Calculated properties

SrMgC2O6 in R-3c was studied in r2SCAN meta-GGA, where its volume equals 11.5 Å³/atom.
δ-magnesium borohydride was studied in r2SCAN meta-GGA, where its volume equals 8.6 Å³/atom.